Crystal & Space group & Method & Result \\
\hline
C$_{10}$H$_{13}$ClN$_3$O$_3$P & P$\bar{1}$ & r2SCAN+rVV10 & electrons per atom (filled shells, O 2p) 4.8; band centre from the valence band top (filled shells, O 2p) -3.79 eV; electrons per atom (filled shells, N 2p) 3.7; band centre from the valence band top (filled shells, N 2p) -4.34 eV; electrons per atom (filled shells, Cl 3p) 5.0; band centre from the valence band top (filled shells, Cl 3p) -3.03 eV \\
intermetallic DyCuZnGa$_2$ & I4mm & PBEsol & energy of formation -0.45 eV/atom \\